Calculated properties

Formula	Symmetry	System	Method	Remark	Result	experiment
Ga2AlN3 (gallium aluminum nitride)	I-4m2, no. 119	keeping the In2AlN3 lattice	PBEsol+D3	-	hole effective mass (harmonic mean over directions) 0.274 m0	-
ordered In0.5Ga0.25Al0.25P	P-4m2, no. 115	-0.5% (001) biaxial strain	DFT-LDA	-	hole effective mass (harmonic mean over directions) 0.197 m0	-
K3AuO (potassium gold oxide)	Pm-3m, no. 221	-1.5% (001) biaxial strain	WC	doubtful	hole effective mass (harmonic mean over directions) 1.898 m0	-
BaSrHf2O6	Fm-3m	-	GGA-PBEsol	doubtful	hole effective mass (harmonic mean over directions) 1.176 m0	-
zinc-blende ZnTe	-	-1.5% (110) biaxial strain	GGA-PBE	-	hole effective mass (harmonic mean over directions) 0.207 m0	unstrained ZnTe (zincblende, F-43m): hole mass = 0.68 m_e (300 K)
alpha-GeTe	R3m, no. 160	-2% (0001) biaxial strain	revPBE	-	hole effective mass (harmonic mean over directions) 0.200 m0	GeTe (R3m): hole mass = 0.3 m_e (2e+20 carriers per cm³, density-of-states)
Mg2GeO4	Fd-3m	+0.75% biaxial strain in the (001) plane	AM05	doubtful	hole effective mass (harmonic mean over directions) 0.897 m0	-
ScNbO4 (scandium niobium oxide)	P-4m2, no. 115	-	r²SCAN	-	hole effective mass (harmonic mean over directions) 1.300 m0	-
Li2CuSb (lithium copper antimonide)	F-43m, no. 216	uniaxially strained by +2% along [111]	GGA-PBEsol	-	hole effective mass (harmonic mean over directions) 0.139 m0; strain energy 2.360 meV atom⁻¹; uniaxial normal stress (compression negative) 2.564 GPa	-
InGaZnO4 (indium gallium zinc oxide)	R3m, no. 160	-	GGA-PBEsol	-	hole effective mass (harmonic mean over directions) 0.962 m0	-
ordered Sc0.8In0.2N	I4/mmm, no. 139	-	r2SCAN+D3(BJ)-ATM	-	hole effective mass (harmonic mean over directions) 0.389 m0	-
corundum-type Ga2O3	-	-	r²SCAN	-	hole effective mass (harmonic mean over directions) 1.388 m0	-
NaSrIn3P4 (sodium strontium indium phosphide)	P-43m, no. 215	-	GGA-PBE	doubtful: the gap is so narrow that the bands may be inverted	hole effective mass (harmonic mean over directions) 0.161 m0	-
B1 SrTe	-	-1.6% (001) biaxial strain	DFT-LDA	-	hole effective mass (harmonic mean over directions) 0.303 m0; strain energy 6.325 meV atom⁻¹; average of the two in-plane principal stresses (tension taken as positive) -1.856 GPa	-
Mg2TiO4 (magnesium titanium oxide)	Fd-3m, no. 227	keeping the Mg2SiO4 lattice	GGA-PBEsol	-	hole effective mass (harmonic mean over directions) 1.832 m0	-
InAlN2	R3m	-	GGA-PBE	-	hole effective mass (harmonic mean over directions) 0.345 m0	-